Compound & Space group & Case & Theory & Remark & Result \\
\hline
calcium magnesium manganese selenide (CaMg2MnSe4) & I4/mmm, #139 & - & r²SCAN & - & effective hole mass parallel to the ab plane 2.7 m_e; hole mass parallel to the c-axis 0.51 m_e \\
InGeTaO6 & P-31c, #163 & - & r²SCAN & - & in-plane (ab) electron effective mass 0.37 m_e; conduction-band effective mass along c 0.60 m_e \\
intermetallic Ca2CuNiIn4 & Amm2, #38 & - & r²SCAN & - & lowest q = 0 optical phonon frequency ν_opt (minus sign if imaginary) 73.91 cm⁻¹ \\
SnTe7Se2 glass & - & - & r2SCAN+rVV10 & a learned potential made the glass & ρ 5.610 g/cm3; elastic modulus 19.281 GPa; average CN 2.503; average bond length 2.792 Å; per-atom formation energy 0.025 eV atom⁻¹ \\
LiCuMgCrO4 & P2/m, #10 & - & r2SCAN+U & - & ΔE_f -2.12 eV atom⁻¹ \\
intermetallic NiCuIn & F-43m, #216 & in the unit cell of NiAuIn & optB88-vdW & - & net spin moment 0.00 μB/atom \\
barium thallium oxide (Ba7Tl3O2) & Cmmm, #65 & - & r²SCAN & - & magnetization 0.016 T; spin polarization of the density of states at the Fermi level -32 % \\
scandium neptunium oxide (Sc4Np4O11) & Pm, #6 & - & r2SCAN shifted to the HSE06 gap & - & calculated energy difference ΔE (absorption onset minus band gap) 0.00 eV; direct absorption onset at α = 10 μm⁻¹ 1.68 eV; direct optical absorption coefficient α at λ = 589 nm 14 per μm; ideal solar cell efficiency η (thickness L = 0.5 μm, direct absorption) 33.0 % \\
yttrium lutetium aluminum oxide (Y2LuAlO6) & R-3, #148 & - & GGA-PBEsol & doubtful & reciprocal of the direction-averaged inverse hole effective mass 1.590 m_e \\
InGa3Sn & P-1 & - & r²SCAN & - & electronic density of states at the Fermi level N(E_F) 0.41 per eV per atom \\
SnGeVO6 & P42nm & - & r2SCAN+U and HSE06 & - & frequency of the highest polar LO mode 811 cm⁻¹ \\
Ca2Zn2GeSn & P-6m2, #187 & in the unit cell of Sr2Zn2GeSn & HSE & - & density of electronic states g(E) within roughly 0.2 eV on either side of the Fermi level 0.193 states/eV per atom \\
intermetallic ScMn2Pt9 & P4/mmm, #123 & - & r²SCAN & - & Sc magnetic moment -0.04 μ_B; Mn magnetic moment 4.07 μ_B \\
barium silver copper chloride (BaAgCu2Cl6) & P-1, #2 & - & r2SCAN+U+rVV10 & - & Ag magnetic moment 0.18 μ_B; Cu magnetic moment 0.22 μ_B \\
intermetallic Sc2Mn3Co & Cmcm, #63 & (010) surface & r²SCAN & - & E_surf 1.66 J m-2 \\
thallium mercury protactinium iodide (Tl2Hg2PaI6) & C2/m, #12 & - & r2SCAN+rVV10 & - & Bader partial charge averaged over Tl sites 0.62 e; Bader partial charge averaged over Hg sites -0.02 e; Bader partial charge averaged over Pa sites 2.07 e; Bader partial charge averaged over I sites -0.54 e \\